HSE06 predicts that BaVMoO$_{6}$ in C2 has a sizes of the largest moments within atomic spheres (V) of 0.78 μB.